Calculated properties

| crystal | space group | case | functional | remark | result |
|---|---|---|---|---|---|
| Rb₃KAg₂H₆ | P3̄m1 | - | DFT (r2SCAN) | - | Bader volume averaged over Rb sites 32.2 Å³; Bader volume averaged over K sites 22.6 Å³; Bader volume averaged over Ag sites 35.4 Å³; Bader volume averaged over H sites 14.4 Å³ |
| pyrochlore yttrium iridate | - | - | DFT (r2SCAN) | - | maximum atomic magnetic moment μ<sub>max</sub> 0.50 μ_B; μ_0M_s 0.18 T; absolute DOS spin polarization at E<sub>F</sub> 88 %; energy by which FM order is favored over the best competing order 7 meV per magnetic atom |
| tetragonal Ga<sub>5</sub>NiLa | P4/mmm, No. 123 | - | DFT (PBEsol) | - | incompressibility 85 GPa |
| Ba2Sn3O8 | C2/m | - | r2SCANh | - | calculated E<sub>g</sub> 3.73 eV |
| monoclinic Bi<sub>2</sub>SrO<sub>4</sub> | C2/c, No. 15 | - | HSE06+D3 | - | cell volume per atom 17.9 A^3/atom |
| rhombohedral CdBiO<sub>3</sub> | R3, No. 146 | - | hybrid DFT (HSE06) | - | calculated minimum direct band gap 2.41 eV |
| monoclinic CrAgO<sub>3</sub>F | C2/m, No. 12 | - | DFT (r2SCAN) | - | band center of the strongest IR absorption 922 cm-1; intensity of the strongest infrared line 573 km/mol; sum of IR intensities 1907 km/mol; highest polar LO phonon frequency 1018 cm-1 |
| monoclinic WCrBaO<sub>6</sub> | C2, No. 5 | - | r2SCAN+U shifted to the HSE06 gap | - | static refractive index n(0) 2.08; high-frequency dielectric constant ε<sub>∞</sub> 4.33; index of refraction n for 589 nm light 2.19; optical anisotropy Δn in the long-wavelength limit 0.213; birefringence at 589 nm 0.297; direct absorption onset at α = 1 μm⁻¹ 2.74 eV |
| rhombohedral Sn<sub>5</sub>Sb<sub>6</sub> | R-3m, No. 166 | - | DFT (r2SCAN) | - | E<sub>f</sub> 0.05 eV atom⁻¹ |
| MgGa2SnN4 | Pmm2 | - | DFT-LDA | - | cell volume per atom 12.5 A^3/atom |
| orthorhombic calcium orthostannate (Ca<sub>2</sub>SnO<sub>4</sub>) | Pbam, No. 55 | interstitial Ca, at the allowed chemical potentials that minimize its formation energy | r2SCAN with HSE06 band edges | further charges may be stable | formation energy (E<sub>F</sub> = E<sub>g</sub>/2) 2.49 eV |
| monoclinic Ni<sub>2</sub>Pd<sub>2</sub>V | C2/m, No. 12 | - | DFT (r2SCAN) | - | lowest optical phonon frequency at Γ (imaginary shown as negative) 155.0 cm-1 |
| SnC5Si2 | I-4 | - | PET-OMAD-S (machine-learned potential) | - | lowest optical phonon frequency at Γ (imaginary shown as negative) 255.7 cm-1 |
| tetragonal RuCs<sub>4</sub>O<sub>4</sub> | I4/m, No. 87 | (001) facet, film thickness 8.8 Å | DFT (r2SCAN) | not the ground state | maximum local spin moment 1.184 μ_B |
| rock salt sodium iodide | - | I diffusion via vacancies, 1+ charge state | DFT (r2SCAN) | - | migration barrier for a nearest-neighbor hop of 4.57 Å 0.76 eV |
| rhombohedral GaIrBa<sub>2</sub> | R3m, No. 160 | - | r2SCAN+rVV10 | - | ħω_p (intraband, unscreened) 2.64 eV; minimum Drude plasma frequency over polarization directions 1.77 eV; lowest plasmon excitation energy 9.09 eV; plasmonic quality factor −ε<sub>1</sub>/ε<sub>2</sub> at 633 nm 0.01; solar-weighted absorptance of an optically thick sample 50 %; luminous transmittance T<sub>lum</sub> for a 10 nm thin film 36 % |